tetragonal BaTiO3 [P4mm], La(Ba); HSE06 (remark: further charges may be stable; By its imaginary polar vibration the perfect crystal would distort at 0 K, and these numbers are for the undistorted form); transition level above valence band (+1/0) 3.35 eV; transition level below conduction band (+1/0) 0.00 eV